{"formula": "monoclinic Hf5S8Se2", "sg": "C2/m", "xc": "r²SCAN+D3(BJ)", "ΔH_f [eV per atom]": -1.82}
{"formula": "monoclinic Tl2HSBr", "sg": "P21/m", "xc": "LDA", "remark": "doubtful: it includes the strain energy of another functional's geometry", "ΔH_f [eV per atom]": -0.52}
{"formula": "BaPdPtO6", "sg": "P312", "xc": "r2SCAN", "ΔH_f [eV per atom]": -1.06}
{"formula": "Li2YbGeTe4", "sg": "I-42m", "xc": "r²SCAN+rVV10", "ΔH_f [eV per atom]": -0.86}
{"formula": "SrSeO4", "sg": "P21/c", "xc": "r2SCAN", "ΔH_f [eV per atom]": -1.86, "lab value": "formation enthalpy = -1152.7 kJ/mol (single crystal, 298.15 K, derived via ionic enthalpies, possible systematic error, solution calorimetry and solubility)"}
{"formula": "orthorhombic Nd3Cu4Si4", "sg": "Immm", "xc": "r2SCAN", "ΔH_f [eV per atom]": -0.67}
{"formula": "trigonal Zr4NbHgCdTlB8", "sg": "P3m1", "xc": "r2SCAN", "ΔH_f [eV per atom]": -0.76}
{"formula": "rhombohedral InPa3O8", "sg": "R-3m", "xc": "r²SCAN+rVV10", "ΔH_f [eV per atom]": -3.42}
{"formula": "cubic Zr3Ge", "sg": "Pm-3m", "xc": "HSE06", "remark": "doubtful: it includes the strain energy of another functional's geometry", "ΔH_f [eV per atom]": -0.38}
{"formula": "monoclinic C2H10Br2N4OS2", "sg": "P2/c", "xc": "r²SCAN+rVV10", "ΔH_f [eV per atom]": -0.42}
{"formula": "SiTeSe", "sg": "Cc", "xc": "r²SCAN+rVV10", "ΔH_f [eV per atom]": -0.27}
{"formula": "tetragonal MnCo2Ga3", "sg": "P4/mmm", "xc": "rSCAN", "remark": "doubtful: it includes the strain energy of another functional's geometry", "ΔH_f [eV per atom]": -0.19}